Simulation summary

At the HSE06 hybrid DFT level, the (101̄0) surface plane of hexagonal ZnCd₂S₃ (P6₃mc) (film thickness 6.9 Å) shows an avg. NN distance r_NN of 2.387 angstrom, a vertical distance between the film's topmost and bottommost nuclei of 5.446 angstrom and a minimum atomic pair distance r_min of 2.228 angstrom.
At the r²SCAN+rVV10 with HSE06 band edges level, F_S in tetragonal Ga₂TeS₄ (I4/m) (remark: further charges may be stable) shows a (1+/1-) defect level above the top of the valence band of 1.28 eV and a (1+/1-) defect level below the bottom of the conduction band of 1.31 eV.
According to SevenNet-0+D3(BJ) (machine-learned potential), orthorhombic Y₂KF₇ (Cmmm) has a formation energy of -3.88 eV atom⁻¹.
According to MS-PBEl, a neutral He interstitial in KLiHgF6 (P312) (27-atom cell) (remark: doubtful: the average over energy may be far from the value at the Fermi level itself, and can even change the other way) has an electronic density of states near the Fermi level (within about 0.4 eV) of 0.588 states/eV per atom.
At the r2SCAN meta-GGA level, tetragonal Rh₅Sc₂GeB₂ (P4/mbm) shows an electric field gradient (EFG) V_zz at scandium nuclei of -2.06 ×10²¹ V/m², a Sc quadrupolar asymmetry parameter η_Q of 0.38, a magnitude of the Sc quadrupole coupling constant of 10.9 MHz, a highest zero-field quadrupole resonance frequency of the Sc nuclei of 2.31 MHz, an electric field gradient (EFG) V_zz at germanium nuclei of 6.22 ×10²¹ V/m² and a Ge quadrupolar asymmetry parameter η_Q of 0.00.
At the HSE06 hybrid DFT level, trigonal GaB₂P₃ (P3m1) (-1.6% isotropic strain within the (0001) plane) shows a strain-induced change in total energy of 7.337 meV atom⁻¹ and a mean in-plane normal stress in the tension-positive convention of -5.114 GPa.
According to r²SCAN+rVV10, P4/mbm V3B2(100) on P-31m BaSb2O6(11-20) (remark: this method failed a lab check: work of separation) has a work of separation W_sep of 4.05 J/m^2.
According to r²SCAN+U, cubic ordered Na₀.₂₅Li₀.₇₅NiF₃ (Im3̄) has a net spin moment of 0.00 μ_B/atom.
At the r²SCAN+U level, tetragonal MoInSr₂O₆ (I4/mmm) shows an AFM ordering temperature (T_N) of 14 K, a magnetic transition temperature (MFA) of 36 K, a Curie-Weiss temperature θ_CW of -38 K, an energy width of the spin-wave spectrum of 19 meV and a speed of the fastest magnons of 12 km/s.
At the r2SCAN meta-GGA level, huntite-type YSc₃B₄O₁₂ shows a bulk elastic modulus of 166 GPa.
At the DFT (PBEsol) level, tetragonal Pt₈Fe (I4/mmm) shows a C13 of 232.1 GPa, a C33 of 365.2 GPa, a C44 of 121.9 GPa, a maximum atom-resolved spin moment of 3.285 μ_B, a Poisson's ratio (Voigt–Reuss–Hill average) of 0.344 and a longitudinal sound speed in the polycrystalline material of 4.472 km/s.
At the DFT (PBEsol) level, Ga_Al in cubic AlPtNb₆ (Pm3̄) (1/4 substitution) shows an energy of substitution of -0.05 eV.
At the r²SCAN+rVV10 level, monoclinic UYTl₂S₄ (P2/m) shows a Bader partial charge averaged over Tl sites of 0.59 e, a Bader partial charge averaged over Y sites of 1.99 e, a Bader partial charge averaged over U sites of 1.93 e and a Bader partial charge averaged over S sites of -1.28 e.
At the r2SCAN meta-GGA level, the (111̄) surface plane of monoclinic NaAlC₂N₄ (C2/m) shows a specific surface energy of 0.43 J/m^2.
At the r2SCAN meta-GGA level, MgZn3S4 (P-43m) (at 300 K) shows a cutoff frequency for 50% of the phonon heat transport of 47 cm⁻¹ and a cutoff frequency for 90% of the phonon heat transport of 94 cm⁻¹.
According to r2SCAN meta-GGA, MnAl2Si (P63/mmc) has an elongation of the equilibrium crystal shape of 1.09, an equilibrium morphology flatness of 1, a Wulff area ratio A_{hkl}/A_total for the dominant form of 41 %, a weighted surface energy of the Wulff shape of 1.50 J/m^2, a nanoparticle formation energy (size 5 nm) of -0.026 eV atom⁻¹ and a sphericity of the Wulff shape of 0.97.